PBE+U linear response, mean field predicts that orthorhombic MnNbAsO2 [Ama2, orthorhombic] (transition: Néel) has a mean-field Néel temperature by linear response of 911 K. r2SCAN linear response, mean field predicts that chalcopyrite AgFeSe2 [I-42d] has a mean-field Néel temperature by linear response of 1165 K.